DFT results

Sr2TiO4 (P21/c) / DFT (r2SCAN) / strongest IR peak position 676 cm^-1 / highest infrared intensity among the vibrational modes 977 km/mol / sum of IR intensities 4819 km/mol / highest infrared-active longitudinal optical mode frequency 859 cm^-1
MgZn2Te3 (Cc), Li on Mg's site / DD-RSH-CAM / transition level ε(0/-) measured from the VBM 0.08 eV / transition level ε(0/-) measured down from the CBM 3.05 eV
Sr₃La₂O₆ (I4/mmm, #139) / DFT (PBEsol) / minimum optical phonon frequency ω_min at the Γ point (imaginary modes negative) -144.9 cm^-1 / relative permittivity εr (electronic contribution, averaged over directions) 4.167 / direction-averaged n(0) 2.041 / optical birefringence (extraordinary minus ordinary) 0.008
Y2HfPt4Ga3 (P-4m2) / DFT (r2SCAN) / electric field gradient Vzz at Y 3.05 ×10²¹ V/m² / EFG asymmetry parameter η at the Y site 0.75 / EFG asymmetry parameter η at the Hf site 0.00
Ag3AsS4 (I-42m) / hybrid DFT (HSE06) / magnetic moment per atom 0.00 Bohr magnetons per atom
BaCaZnP2 (Cmc21), electrons / r2SCAN + SOC (remark: The undoped crystal's own electrons and holes change the coefficient by 10 μV/K or more up to 10¹⁸ per cm³ at 900 K, and the second set's often at heavier doping and lower temperature too. Those values hang on the gap, and on giving electrons and holes the same relaxation time. r2SCAN usually makes a gap too narrow. HSE06 gives these bands a gap of 1.18 eV) / highest power factor normalised by the relaxation time at 300 K 3.9 ×10¹⁰ W/(m K² s) / highest power factor normalised by the relaxation time at 600 K 12 ×10¹⁰ W/(m K² s) / highest power factor normalised by the relaxation time at 900 K 26 ×10¹⁰ W/(m K² s)
Zn₅HgSSe₅ (R3, #146) / DFT (PBEsol) / electron band mass 0.08 mₑ
ordered Zr₁.₅Hf₀.₅AlC (P3̄m1, #164) / SevenNet-l3i5 (machine-learned potential) / shear modulus (VRH average) 61.78 GPa / Young's modulus (Voigt–Reuss–Hill average) 159.0 GPa / stiffness matrix element C11 210.0 GPa / stiffness matrix element C12 91.14 GPa / stiffness matrix element C13 83.94 GPa / stiffness matrix element C33 184.7 GPa
MgZr4 (I4/m) / DFT (r2SCAN) / width of the energy range where the principal components of Re ε differ in sign 0.00 eV / mean ε2 over 800–2500 nm (interband only, no Drude term) 53
V₂WCr (Fm3̄m, #225) / DFT (r2SCAN) / ρ 10.25 g/cm³ / energy above the convex hull of competing phases 65 meV per atom / atomization energy per atom 5.18 eV/atom / density of states at the Fermi energy 0.70 per eV per atom
(C8H14N2)Cl2 (P-1) / r2SCAN+rVV10 / modulus of rigidity (G) 7.1 GPa / Young's modulus E 18.5 GPa / Poisson's ratio 0.31 / ρ 1.47 g/cm³ / bulk modulus 12.8 GPa / universal anisotropy factor AU 3.9
Fe₄Co₃Ni₃ (Pm, #6), neutral V_Ni (next to 4 Co, 6 Fe and 2 Ni), 40-atom cell, μi = μi(pure element) / DFT (r2SCAN) (remark: doubtful: the cells may differ in a second way, such as a distortion that only some of them made, so their differences needn't come from the stated change) / formation enthalpy 1.33 eV
Pnma LaRhO₃(001)/F4̄3m GaAs(110) / r2SCAN+rVV10 with HSE06 band edges / valence band discontinuity ΔEv (positive if higher in LaRhO₃) -0.89 eV / conduction band discontinuity ΔEc (positive if higher in LaRhO₃) -0.05 eV
W₃VS₄Te₄ (P3m1, #156) / HSE06+D3(BJ) / spin polarisation of the electronic states near the Fermi level -39.90 % / largest single-site spin moment (m_max) 1.244 μB
Fr₂Mg₂Te₃ (C2/m, #12) / r2SCAN+rVV10 / number of electrons in occupied 5s states per Te atom 1.9 / occupied Te 5s band center relative to the valence band maximum -10.31 eV / number of electrons in occupied 5p states per Te atom 5.3 / occupied Te 5p band center relative to the valence band maximum -1.68 eV
KCr₂F₇ (Cmmm, #65) / hybrid DFT (HSE06) (remark: not the ground state; doubtful: it includes the strain energy of another functional's geometry) / heat of formation -2.92 eV/atom
C5H5O3N (P-1) / r2SCAN+rVV10 / mean Bader basin volume V_Bader of C 8.6 Å^3 / mean Bader basin volume V_Bader of H 4.8 Å^3 / mean Bader basin volume V_Bader of O 15.1 Å^3 / mean Bader basin volume V_Bader of N 13.9 Å^3
U4Co7B6 (Im-3m) / DFT (r2SCAN) / maximum local magnetic moment 1.84 μB / magnetization 0.39 T / spin polarization ratio at the Fermi energy (absolute value) 65 % / energy advantage of parallel spin alignment over the best alternative arrangement 19.7 meV per magnetic atom
SbTeBr (P3m1, #156) / r2SCAN+rVV10 shifted to the HSE06 gap / refractive index for 589 nm light polarised normal to the c axis 4.60 / nc(589 nm) 3.62
F4̄3m GaAs(100) on a P4̄m2 Ga₂AsP(001) [zincblende (100)] substrate, coincidence cell 4 / r2SCAN+rVV10 / min. cross-interface atomic distance 2.42 angstrom / interfacial dipole shift -0.05 eV
delafossite AgInO2 (R-3m), -1.6% biaxial strain in the (11-20) plane / PET-OMAD-S (machine-learned potential) / elastic strain energy 5.957 meV per atom / mean in-plane stress σ∥ (positive = tensile) -4.094 GPa
SrSiN₂ (P2₁/c, #14), Nᵢ / r2SCAN with HSE06 band edges / number of unpaired spins in charge state +1 0.00 / number of unpaired spins in charge state 0 1 / number of unpaired spins in charge state -1 0.00 / number of unpaired spins in charge state -3 0.00
beta-KSiH3 (Pnma) / DFT (r2SCAN) / electronic dielectric constant 3.63 / ionic part of the relative permittivity 3.03 / n 1.90 / refractive index anisotropy (Δn) 0.116 / R (below Eg) 0.097 / αel 8.91 Å³ per formula unit
SrNb2V2O11 (Cm), holes / HSE06 + SOC / thermopower S with 1e+18 carriers/cm³ at 900 K 810 μV K⁻¹ / thermopower S with 1e+19 carriers/cm³ at 900 K 612 μV K⁻¹ / thermopower S with 1e+20 carriers/cm³ at 900 K 415 μV K⁻¹ / thermopower S with 1e+21 carriers/cm³ at 900 K 225 μV K⁻¹